Q: What does PET-MAD-S 1.6 (machine-learned potential) give for ZrTiN₂ (space group #174)?
A: The volume is 11.8 A^3/atom.

Task: estimate the r²SCAN result for CrMn3Co4 (space group I4/mmm).
Answer: formation enthalpy -0.06 eV atom⁻¹

Task: estimate the PBEsol result for cubic Ba₂BiTaO₆ (space group #225).
Answer: average electron effective mass 0.70 m_0

Q: What does r²SCAN give for MgZr₆In (space group #123)?
A: The interband part of Im ε(ω) at a photon energy of 3 eV is 17 and the interband part of Im ε(ω) at a photon energy of 5 eV is 5.6.